- HfTi2Ge (space group Cmcm, orthorhombic): r²SCAN calculated energy gap including spin-orbit interaction 0.00 eV